| crystal | space group | system | functional | remark | result |
|---|---|---|---|---|---|
| LaNi$_{2}$Sn | R$\bar{3}$m | - | r2SCAN+SOC | - | average volume per atom 20.2 A^3/atom |
| LuScNb$_{2}$Si$_{2}$ | P2$_{1}$/m | - | HSE03 | - | electronic DOS in a window of about ±0.4 eV centered on the Fermi energy 0.625 states/eV per atom |
| HfV$_{2}$Ni$_{4}$As$_{4}$ | Pm | - | r2SCAN meta-GGA | - | DOS at E$_{F}$ 0.34 per eV per atom |
| C$_{14}$H$_{14}$N$_{4}$S$_{4}$ | P$\bar{1}$ | - | vdW-DF3-opt2 | - | average volume per atom 10.7 A^3/atom |
| MgGa$_{2}$S$_{4}$ | P$\bar{3}$m1 | - | r2SCAN+rVV10 | - | ΔE$_{f}$ -1.08 eV per atom |
| LiNdCl$_{4}$ | I4$_{1}$/a | - | HSE06 hybrid DFT | 4f levels left out | calculated band gap 5.96 eV |
| KPbTa2O6 | Fm-3m, no. 225 | - | r2SCAN meta-GGA | - | average volume per atom 13.0 A^3/atom |
| Gd2Sc2Si2C | I4/mmm | - | r2SCAN meta-GGA | - | net magnetization 0.00 Bohr magnetons per atom |
| beta-Si3N4 | P63/m | Mg on Si's site next to P on Si's site | HSE06 hybrid DFT | - | E$_{bind}$ for Fermi energy at the valence band edge (> 0 is attractive) 0.57 eV; E$_{bind}$ for Fermi energy at mid-gap (> 0 is attractive) 1.52 eV; E$_{bind}$ for neutral defects (> 0 is attractive) 5.20 eV |
| SrMg$_{11}$Au | C2/m | - | r2SCAN meta-GGA | - | (ρλ)_max (worst transport axis) 16.3 ×10⁻¹⁶ Ω m² |
| TiAu$_{4}$Al | Cmmm | - | r2SCAN meta-GGA | - | (ρλ)_max (worst transport axis) 33.2 ×10⁻¹⁶ Ω m² |
| Sc3Fe2RhGe3 | Amm2 | - | r2SCAN meta-GGA | - | crystal density 6.44 g/cm3 |